Calculated properties

r²SCAN gives tetragonal CaLaAg₂O₄ [P4/mmm, #123] a cell volume V of 115.3 Å³ and a number of atoms in the cell of 8.
optB88-vdW predicts that tetragonal PdPt₂Ni₃Si₆ [P4mm, #99] has a unit cell volume (Z = 1) of 163.5 Å³ and a volume per atom of 13.63 Å³.
PBEsol predicts that rhombohedral La₂InFeO₆ [R3̄, #148] has a conventional cell volume (hexagonal axes, Z = 3) of 388.9 Å³.
PET-MAD-S 1.6 (machine-learned potential) gives hexagonal MgHf₄InN₂ [P6̄m2, #187] a unit cell volume (Z = 1) of 136.2 Å³.
PBEsol predicts that Mo2IrNiSi2 [F-43m] has a cell volume V (96 atoms) of 1459 Å³.
PET-MAD-S 1.6 (machine-learned potential) predicts that GeHf5N8 [Pm] has a cell volume (Z = 1) of 213.1 Å³ and a volume per atom of 15.22 Å³.
PBE+D3(BJ) gives monoclinic W₂MoS₆ [Cm, #8] a unit cell volume (Z = 2) of 311.3 Å³.
PBE predicts that AlSb [F-43m] has a cell volume V of 242.1 Å³, a number of atoms in the cell of 8 and a volume per atom of 30.26 Å³.
r²SCAN predicts that tetragonal Y₅In₄Ga [P4/mmm, #123] has a unit cell volume (10 atoms) of 257.0 Å³.
r²SCAN predicts that orthorhombic TiNi₂ [Fmmm, #69] has a volume of the conventional unit cell of 146.3 Å³ and a number of atoms in the cell of 12.
r2SCANh predicts that rhombohedral KLi₂As [R3̄m, #166] has a unit-cell volume (hexagonal axes, 12 atoms) of 283.1 Å³.
PET-MAD-S 1.6+D3(BJ) (machine-learned potential) gives cubic BaTiO3 [Pm-3m] a volume of the conventional unit cell of 63.07 Å³ and a number of formula units Z of 1.
MACE-MPA-0 (machine-learned potential) gives tetragonal Gd₂CuO₄ [I4/mmm, #139] a volume of the unit cell (14 atoms) of 182.2 Å³.
PBE+U gives triclinic Li₃Ni₄SnO₈ [P1̄, #2] a unit cell volume (Z = 1) of 152.2 Å³.
r²SCAN gives monoclinic SrCa₅Se₆ [C2/m, #12] a unit cell volume of 648.6 Å³ and a number of formula units Z of 2.
HSE06 predicts that trigonal BaTiV₂O₈ [P3̄m1, #164] has a cell volume of 186.7 Å³ and a number of formula units Z of 1.
r²SCAN gives cubic Co₅S₈ [F4̄3m, #216] a cell volume (52 atoms) of 821.6 Å³.
r²SCAN gives rock salt BaS [Fm3̄m, #225] a volume of the unit cell of 265.2 Å³, a number of formula units Z of 4 and a volume per atom of 33.15 Å³.
r²SCAN predicts that monoclinic Pb₃Sn₂TiO₉ [Pm, #6] has a volume of the conventional unit cell (Z = 1) of 201.7 Å³.
revPBE+D3(BJ) gives rhombohedral PbSiAs₂ [R3m, #160] a conventional cell volume (hexagonal axes, Z = 3) of 327.8 Å³.
OFR2 gives tetragonal NbPd₂Al [P4/mmm, #123] a cell volume of 59.48 Å³ and a number of formula units Z of 1.
r2SCAN+rVV10 predicts that LaAlSiS5 [P31] has a cell volume V (Z = 3) of 545.8 Å³ and a volume per atom of 22.74 Å³.
PET-OMat-S (machine-learned potential) predicts that hexagonal RbYO₂ [P6₃/mmc, #194] has a cell volume (Z = 2) of 139.5 Å³.
LDA predicts that CsNaIn2O2 [Cm] has a volume of the unit cell of 278.1 Å³ and a number of formula units Z of 2.
PBEsol gives trigonal Tm₂O₂Te [P3̄m1, #164] a unit cell volume (Z = 1) of 91.42 Å³.
r²SCAN gives Ba8Ca3HgSe4O24 [Pm-3m] a unit cell volume of 554.8 Å³ and a number of atoms in the cell of 40.
PBEsol gives Ba2FeH6 [Fm-3m] a unit cell volume of 465.7 Å³ and a number of formula units Z of 4.
r²SCAN gives KTlSe2 [I4/mcm] a unit cell volume of 473.1 Å³ and a number of atoms in the cell of 16.
MACE-MPA-0 (machine-learned potential) predicts that orthorhombic ZrV₂C₂ [Immm, #71] has a conventional cell volume of 122.7 Å³ and a number of atoms in the cell of 10.
CHGNet 0.3.0 (machine-learned potential) gives B2 PdCu [Pm-3m] a unit-cell volume of 27.39 Å³, a number of atoms in the cell of 2 and a volume per atom of 13.69 Å³.
r2SCAN+D3 gives tetragonal TlS [I4/mcm, #140] a volume of the unit cell of 415.7 Å³ and a number of atoms in the cell of 16.
rev-vdW-DF2 gives alpha-MgCl2 [R-3m] a volume of the unit cell (hexagonal axes) of 199.8 Å³ and a number of atoms in the cell of 9.